First-principles data

TlCuCr4Se8 (space group F-43m, No. 216) | r2SCAN | ⟨q_Bader⟩(Tl): 0.76 e | ⟨q_Bader⟩(Cu): 0.49 e | ⟨q_Bader⟩(Cr): 1.27 e | ⟨q_Bader⟩(Se): -0.79 e
Y5Ag2In (space group I4/mcm) | r2SCAN | ⟨q_Bader⟩(Y): 1.35 e | ⟨q_Bader⟩(Ag): -1.95 e | ⟨q_Bader⟩(In): -2.50 e
Ag6Au5Zn (space group Immm, No. 71) | r2SCAN | ⟨q_Bader⟩(Ag): 0.16 e | ⟨q_Bader⟩(Au): -0.29 e | ⟨q_Bader⟩(Zn): 0.51 e
Ba6Pt2CuBr3 (space group C2/m, No. 12) | r2SCAN+rVV10 | ⟨q_Bader⟩(Ba): 1.23 e | ⟨q_Bader⟩(Pt): -1.74 e | ⟨q_Bader⟩(Cu): -1.26 e | ⟨q_Bader⟩(Br): -0.88 e
ScPSe2S2 (space group P-1, No. 2) | r2SCAN+rVV10 | ⟨q_Bader⟩(Sc): 1.82 e | ⟨q_Bader⟩(P): 1.09 e | ⟨q_Bader⟩(Se): -0.60 e | ⟨q_Bader⟩(S): -0.86 e
Ti8C3ON4 (space group R-3m, No. 166) | r2SCAN | ⟨q_Bader⟩(Ti): 1.81 e | ⟨q_Bader⟩(C): -1.95 e | ⟨q_Bader⟩(O): -1.44 e | ⟨q_Bader⟩(N): -1.81 e
MnSb4Se7 (space group Cm, No. 8) | r2SCAN+rVV10 | ⟨q_Bader⟩(Mn): 1.17 e | ⟨q_Bader⟩(Sb): 1.02 e | ⟨q_Bader⟩(Se): -0.75 e
Cs3Sn2Br4Cl3 (space group Immm, No. 71) | r2SCAN+rVV10 | ⟨q_Bader⟩(Cs): 0.87 e | ⟨q_Bader⟩(Sn): 1.25 e | ⟨q_Bader⟩(Br): -0.72 e | ⟨q_Bader⟩(Cl): -0.75 e
Sc6SiAs2Se3 (space group C2/m, No. 12) | r2SCAN | ⟨q_Bader⟩(Sc): 1.64 e | ⟨q_Bader⟩(Si): -1.95 e | ⟨q_Bader⟩(As): -1.79 e | ⟨q_Bader⟩(Se): -1.44 e
MoBr4 (molybdenum tetrabromide) (space group Cmc21, No. 36) | r2SCAN+U+rVV10 | ⟨q_Bader⟩(Mo): 1.65 e | ⟨q_Bader⟩(Br): -0.41 e
Li4CrW2SbO12 (space group P1) | r2SCAN+U | ⟨q_Bader⟩(Li): 0.90 e | ⟨q_Bader⟩(Cr): 1.94 e | ⟨q_Bader⟩(W): 3.24 e | ⟨q_Bader⟩(Sb): 3.15 e | ⟨q_Bader⟩(O): -1.27 e
K2PbZn2S4 (space group C2/m, No. 12) | r2SCAN+rVV10 | ⟨q_Bader⟩(K): 0.82 e | ⟨q_Bader⟩(Pb): 1.04 e | ⟨q_Bader⟩(Zn): 0.90 e | ⟨q_Bader⟩(S): -1.12 e